r²SCAN+rVV10 run on Ti2Cu3 (P4/nmm) finished: width of the spectral range with hyperbolic behavior = 0.00 eV, chroma = 7, CIELAB L* = 78, a* value = -2, CIE b* = 6, minimum plasma energy over polarizations = 1.66 eV
HSE06 + spin-orbit coupling run on stannite Ag2CdGeSe4 (I-42m) finished: intrinsic Seebeck coefficient along the a axis at 600 K = -513 μV K⁻¹, intrinsic Seebeck coefficient along the a axis at 900 K = -334 μV K⁻¹, intrinsic Seebeck coefficient along the c axis at 600 K = -516 μV K⁻¹, intrinsic Seebeck coefficient along the c axis at 900 K = -353 μV K⁻¹
DFT (r2SCAN) run on CsCu5Se3 (Pmma) finished: me* along c = 0.29 mₑ, me* along a = 0.37 mₑ, effective electron mass in the b direction = 0.83 mₑ
hybrid DFT (HSE06) run on Ca2CoO3 (Immm), in the Ca2MnO3 lattice finished: magnetization M = 0.0 μB per atom
DFT (r2SCAN) run on Na2MnSb2S6 (C2/m) finished: saturation magnetization = 0.16 T, spin polarisation at the Fermi level = 27 %
r²SCAN with HSE06 band edges run on Na3SbO3 (I-43m), oxygen-site chlorine (Cl_O) finished: (0/+) donor level above the valence band = 1.88 eV, (0/+) donor level below the conduction band = 2.21 eV, (−/0) acceptor level above the valence band = 2.94 eV, (−/0) acceptor level below the conduction band = 1.15 eV
DFT (r2SCAN) run on VFe4Rh (Cmmm) finished: ρλ along the worst axis = 11.9 ×10⁻¹⁶ Ω m², current spin polarization = 15 %
r²SCAN+U run on MnZrO3 (R3c) finished: incompressibility = 176 GPa
HSE06 + spin-orbit coupling run on Nb2P4O15 (P21), p-type conduction (remark: The holes are so heavy that they may hop rather than move in bands, which the calculation assumes) finished: Seebeck coefficient S at T = 900 K and doping concentration 1e+18 cm⁻³ = 856 μV K⁻¹, Seebeck coefficient S at T = 900 K and doping concentration 1e+19 cm⁻³ = 658 μV K⁻¹, Seebeck coefficient S at T = 900 K and doping concentration 1e+20 cm⁻³ = 460 μV K⁻¹, Seebeck coefficient S at T = 900 K and doping concentration 1e+21 cm⁻³ = 264 μV K⁻¹
PET-MAD-S 1.6 (machine-learned potential) run on W5Ru3 (P-4m2) (remark: without LO-TO splitting) finished: ω_max(Γ) = 244 cm^-1
DFT (r2SCAN) run on Y4C3 (I-43d) finished: heat capacity per unit mass at room temperature = 0.385 J/(g K)
hybrid DFT (HSE06) run on Er2YbS4 (Pnma) (remark: 4f levels left out) finished: calculated energy gap = 0.9 eV